DFT results

Cs4LiPu3O12 in I4/m | r2SCAN+U | mean Bader basin volume (Cs) 29.2 Å³ | mean Bader basin volume (Li) 4.8 Å³ | mean Bader basin volume (Pu) 13.8 Å³ | mean Bader basin volume (O) 14.9 Å³
rhombohedral intermetallic FeCo3Au3 in R3m | EAM (force field) | shear modulus (Hill average) 47.33 GPa | Young's modulus (Hill average) 129.7 GPa | elastic constant C11 250.0 GPa | elastic constant C12 138.3 GPa | elastic constant C13 119.4 GPa | elastic constant C33 251.3 GPa